crystal & space group & system & functional & remark & result \\
\hline
KTi(SO4)2·H2O & P21/m & - & r²SCAN+U & - & compression modulus 40 GPa \\
Rh4Sn3Sb & Pm & - & r2SCAN & - & elastic constant C11 245 GPa; elastic constant C12 140 GPa; elastic constant C13 114 GPa; elastic constant C22 153 GPa; elastic constant C23 111 GPa; elastic constant C33 151 GPa \\
trigonal Sr3Al3Ge2SbO14 & #150 & - & r2SCAN & - & EFG tensor eigenvalue V_zz for Sr 5.14 ×10²¹ V/m²; asymmetry parameter of the electric field gradient at Sr 0.06; size of the Sr NMR quadrupolar coupling C_Q 37.9 MHz; highest nuclear quadrupole resonance frequency of strontium 6.32 MHz; EFG tensor eigenvalue V_zz for Al -2.29 ×10²¹ V/m²; asymmetry parameter of the electric field gradient at Al 0.07 \\
hexagonal NbMnSi & #189 & - & r2SCAN & - & one-dimensional r.m.s. amplitude of vibration of niobium atoms at 298 K 0.057 Å; one-dimensional r.m.s. amplitude of vibration of manganese atoms at 298 K 0.063 Å; one-dimensional r.m.s. amplitude of vibration of silicon atoms at 298 K 0.063 Å \\
orthorhombic HfMoAl & #62 & - & r2SCAN & - & distance between the nearest molybdenum and aluminum atoms 2.61 Å; distance between the nearest hafnium and aluminum atoms 2.80 Å \\
non-crystalline AlTiSrOx (Al:Ti:Sr = 65:19:16) & - & - & r²SCAN+rVV10 & a learned potential made the glass; this method failed its lab check; its conductivities tend to be low & Allen-Feldman thermal conductivity at 600 K 1.32 W m-1 K-1 \\
rhombohedral CsBiCo2Cl8 & #148 & - & HSE06 & - & theoretical direct band gap 4.11 eV; theoretical E_gap with SO coupling 3.50 eV \\
tetragonal RuO(NO3)2 & #100 & - & PET-OMat, harmonic, on a structure that the potential relaxed and DFT didn't & - & wavenumber of the lowest-lying q = 0 optical phonon computed with an ML potential (negative for an unstable mode) 64 cm^-1; highest zone-centre mode wavenumber from an ML force field neglecting LO/TO splitting 1560 cm^-1; lowest phonon frequency at cell-doubling wavevectors from a machine-learning potential (negative if imaginary) 39 cm^-1; most negative phonon frequency (MLIP, 0 if no imaginary modes) 0 cm^-1; phonon ω_max (MLIP) 1569 cm^-1; first moment of the normalised phonon DOS from a machine-learned potential 548 cm^-1 \\
monoclinic Ag3In2GaSe6 & #5 & - & r²SCAN+rVV10 and r²SCAN & signs depend on the cell's orientation & piezoelectric stress coefficient e14 0.01 C/m²; piezoelectric stress coefficient e16 -0.32 C/m²; piezoelectric stress coefficient e21 -0.13 C/m²; piezoelectric stress coefficient e22 0.00 C/m²; piezoelectric stress coefficient e23 0.13 C/m²; piezoelectric stress coefficient e25 0.02 C/m² \\
monoclinic HfNbFeSi2 & #12 & - & r2SCAN & - & DOS(E_F) (with SOC) 0.59 per eV per atom; cohesive energy including spin-orbit coupling 5.91 eV per atom \\
monoclinic HgSn3SbP & #11 & - & r²SCAN+rVV10 & - & EFG tensor eigenvalue V_zz for Sb 1.17 ×10²¹ V/m²; size of the Sb NMR quadrupolar coupling C_Q 15.3 MHz; highest nuclear quadrupole resonance frequency of antimony 4.58 MHz; EFG tensor eigenvalue V_zz for P 1.33 ×10²¹ V/m²; asymmetry parameter of the electric field gradient at P 0.63 \\
cubic Hf3GeO8 & #215 & point defect F_{O}, 4e site (0.7, 0.7, 0.7) & r²SCAN with HSE06 band edges & - & unpaired-spin count for q = +1 0.00; unpaired-spin count for q = 0 1 \\
orthorhombic TiAgAl & #74 & - & r2SCAN & - & plasma energy ħω_p 3.75 eV; √⟨v_F²⟩ 4.37 ×10⁵ m/s; ρλ 16.1 ×10⁻¹⁶ Ω m²; lowest plasma frequency ω_p 3.60 eV; maximum plasma energy ħω_p 4.00 eV; best-axis ρλ 14.1 ×10⁻¹⁶ Ω m² \\
hexagonal TaCo & #194 & (10-10) surface plane, 4.3 Å thick film & PBEsol+DMFT & - & long-time d-shell moment in the paramagnet (maximum over sites) 0.558 μB; largest unscreened (instantaneous) d-shell local moment 1.544 μB; quasi-particle mass in units of the bare band mass 1.477 \\
monoclinic Cr2ZrTe4 & #11 & - & r²SCAN+rVV10 & - & weighted surface energy of the Wulff shape 0.56 J/m^2; dominant facet family's share of the equilibrium crystal shape (ECS) area 32 %; flatness of the Wulff polyhedron 1.36; elongation of the Wulff shape 1.13; sphericity of the Wulff shape 0.88; 5 nm particle formation energy -0.548 eV per atom \\
triclinic C16H13N3O2 & #2 & - & r²SCAN+rVV10 & - & n-type DOS effective mass 10 m_e; conduction-band effective DOS at 300 K 8.5e+20 per cm³; energy separation between the two lowest conduction bands 0.08 eV; effective mass of holes 17 m_e; m_dh* 13 m_e; valence band effective density of states N_v at 300 K 1.2e+21 per cm³ \\
Na3AsS3 & P213 & As on S's site & HSE06 & - & trap level E_t − E_v (+3/+2) 0.21 eV; trap depth E_c − E_t (+3/+2) 3.22 eV; trap level E_t − E_v (+2/+1) 0.41 eV; trap depth E_c − E_t (+2/+1) 3.02 eV; trap level E_t − E_v (+1/0) 1.47 eV; trap depth E_c − E_t (+1/0) 1.96 eV \\
orthorhombic Sr5LaZn6 & #65 & - & r2SCAN & - & average QTAIM atomic volume of Sr 21.8 Å³; average QTAIM atomic volume of La 27.2 Å³; average QTAIM atomic volume of Zn 34.7 Å³ \\
BaPt2 & Fd-3m & - & r2SCAN & - & number of electrons in occupied 5p states per Ba atom 5.9; DOS-weighted average of E − E_F over occupied Ba 5p states -13.72 eV; number of electrons in occupied 5d states per Pt atom 9.2; DOS-weighted average of E − E_F over occupied Pt 5d states -3.10 eV \\
orthorhombic Sc4CP2 & #55 & - & r2SCAN & - & magnetic moment 0.17 Bohr magnetons per atom \\
FeRhIr2 & I-4m2 & - & r2SCAN & - & DOS(E_F) (with SOC) 0.58 per eV per atom; cohesive energy including spin-orbit coupling 5.78 eV per atom \\
tetragonal BaCuSF & #129 & p-type carriers & r²SCAN + spin-orbit coupling & - & Seebeck coefficient (1e+18 cm⁻³ doping, 600 K) 710 uV/K; Seebeck coefficient (1e+19 cm⁻³ doping, 600 K) 511 uV/K; Seebeck coefficient (1e+20 cm⁻³ doping, 600 K) 313 uV/K; Seebeck coefficient (1e+21 cm⁻³ doping, 600 K) 120 uV/K \\
triclinic LiFe2Br8 & #2 & - & HSE06 & - & theoretical band gap 1.31 eV \\
hexagonal PrAuGe & #186 & electrons as charge carriers & r²SCAN + spin-orbit coupling & The undoped crystal's own electrons and holes change the coefficient by 10 μV/K or more up to 10²¹ per cm³ at 300 K, up to 10²¹ at 600 K and up to 10²¹ at 900 K, and the second set's often at heavier doping and lower temperature too. Those values hang on the overlap, and on giving electrons and holes the same relaxation time. r2SCAN can close a real gap. In the DFT code and without spin-orbit coupling, HSE06 gives these bands no gap & Seebeck coefficient (1e+18 cm⁻³ doping, 600 K) -12 uV/K; Seebeck coefficient (1e+19 cm⁻³ doping, 600 K) -12 uV/K; Seebeck coefficient (1e+20 cm⁻³ doping, 600 K) -13 uV/K; Seebeck coefficient (1e+21 cm⁻³ doping, 600 K) -19 uV/K \\